Simulation summary

At the r2SCAN meta-GGA level, Al$_6$AuLa$_2$Si$_4$ (space group R-3m) shows a shear modulus G of 49.5 GPa, a Young's modulus of 124 GPa, a Poisson coefficient of 0.26, a mass per unit volume of 4.57 g/cc, a K of 85.4 GPa and a universal anisotropy index A^U of 0.34.

According to PET-OMat-S (machine-learned potential), CoRuScP$_2$ (space group I-4m2) has a lowest zone-center optical phonon frequency (negative if imaginary) of 123.7 cm-1.

According to r²SCAN+rVV10, glassy In$_{0.19}$Si$_{0.17}$Se$_{0.64}$ (remark: a learned potential made the glass; this method failed its lab check; its conductivities tend to be low) has a κ$_{AF}$ at 600 K of 0.165 W m-1 K-1.

According to r²SCAN+rVV10, C$_{15}$H$_{13}$NO$_4$ (space group P-1) has a formation energy relative to the convex hull of 165 meV/atom, a cohesive energy per atom of 5.20 eV/atom and a mass per unit volume of 1.54 g/cc.

According to r2SCAN meta-GGA, a neutral Bi vacancy in Ti$_2$Bi$_2$Sr$_2$OF$_2$ (space group I4/mmm) (Bi-rich) has an E$_{form}$ of 2.30 eV.

At the r²SCAN with HSE06 band edges level, a H interstitial in Ag$_2$CaO$_4$ (space group I4$_1$/a) (remark: further charges may be stable) shows a no. of unpaired e⁻ (charge +1) of 0.00 and a no. of unpaired e⁻ (charge 0) of 1.

According to r²SCAN+D3(BJ)-ATM, Ca4AsSeSCl (space group I-4m2) has a lowest zone-center optical phonon frequency (negative if imaginary) of 94.87 cm-1, a mean electronic dielectric constant ε$_∞$ of 5.311 and a long-wavelength index of refraction (isotropic average) of 2.305.

At the r²SCAN+rVV10 level, C₁₂H₁₃CdNO₆S₂ (space group #4) shows a calculated band gap energy E$_g$ of the free-standing monolayer of 4.27 eV and a calculated E$_g$,dir (monolayer) of 4.28 eV.

At the r²SCAN+rVV10 level, Cs$_4$GeS$_4$ (space group P4$_2$/nmc) shows a ⟨V$_{Bader}$⟩(Cs) of 39.9 Å³, a ⟨V$_{Bader}$⟩(Ge) of 12.1 Å³ and a ⟨V$_{Bader}$⟩(S) of 37.4 Å³.

According to r²SCAN+rVV10, CsKAuP (space group P21/m) has a calculated E$_{gap}$ of 0.98 eV.

At the r²SCAN+rVV10 shifted to the HSE06 gap level, PS (space group P2$_1$/c) shows a long-wavelength index of refraction of 2.43, an ε$_∞$ of 5.88, an index of refraction at 589 nm of 2.56, a long-wavelength birefringence of 0.287, a Δn(589 nm) of 0.354 and an Abbe number of 14.

According to HSE06 hybrid DFT, C$_8$H$_9$N$_5$O$_2$S (space group P-1) has a calculated minimum direct band gap of 4.69 eV and a calculated E$_g$ (with SOC) of 4.68 eV.

According to r2SCAN meta-GGA, Zn$_2$CuSeO$_6$ (space group C2/c) has a bulk modulus K of 158 GPa.

At the r²SCAN+U+rVV10 level, V$_3$Tl$_2$Br$_8$ (space group C2/m) shows a ⟨V$_{Bader}$⟩(Tl) of 33.2 Å³, a ⟨V$_{Bader}$⟩(V) of 12.3 Å³ and a ⟨V$_{Bader}$⟩(Br) of 34.9 Å³.

At the r2SCAN meta-GGA level, CaTeO4 (space group P21/c) shows a bulk-to-shear modulus ratio of 1.67, a speed of sound (longitudinal) of 6.43 km/s, a shear sound velocity of 3.71 km/s, a mean sound speed of 4.12 km/s, a Θ$_D$ of 523 K and a lower limit of lattice thermal conductivity of 1.4 W m-1 K-1.

According to r²SCAN+U, RbNi2F6 (space group Fd-3m) has an average partial charge on rubidium by Bader partitioning of 0.94 e, an average partial charge on nickel by Bader partitioning of 1.63 e and an average partial charge on fluorine by Bader partitioning of -0.70 e.